DFT results

Fe2Pd3Ni (C2/m), (100) surface, 7.9 Å film
functional: EAM (force field)
surface energy γ: 1.86 J m-2

(110) Co2PdAl3 surface (P4/mmm), 5.9 Å film
functional: DFT-HSE06
remark: doubtful: it includes the strain energy of another functional's geometry
surface energy γ: 1.50 J m-2

CuGaCOCl4 (P-1), (001) surface
functional: r2SCAN+rVV10
surface energy γ: 0.10 J m-2

(010) MgCdZnTe3 surface (Imm2), 6.7 Å film
functional: DFT-r2SCAN
surface energy γ: 0.34 J m-2